{"compound": "LaZnGa intermetallic", "space_group": "P63/mmc", "method": "r²SCAN", "n(La 5d) per atom summed over filled states": 2.2, "centroid of the occupied La 5d PDOS (E_F = 0) [eV]": -1.99, "n(La 4f) per atom summed over filled states": 0.1, "centroid of the occupied La 4f PDOS (E_F = 0) [eV]": -1.33, "n(Zn 3d) per atom summed over filled states": 9.9, "centroid of the occupied Zn 3d PDOS (E_F = 0) [eV]": -7.38}